First-principles data

r²SCAN+rVV10 predicts that SrLaSeS in #160 has a bulk modulus K of 64 GPa.
r²SCAN+rVV10 gives Sr2CuAgSb2 in #187 a bulk modulus K of 52 GPa.
r2SCAN predicts that Mg2PtSi in #194 has a bulk modulus K of 108 GPa.
r²SCAN+rVV10 gives MgTe in #58 a bulk modulus K of 23 GPa.
r2SCAN gives Y3MgPd4 in #123 a bulk modulus K of 94 GPa.
r2SCAN gives Mg6RhSb2 in #189 a bulk modulus K of 54 GPa.
r2SCAN predicts that WAlB in Cmcm has a bulk modulus K of 245 GPa.
r2SCAN gives Nb3Pd in Pm-3n a bulk modulus K of 195 GPa.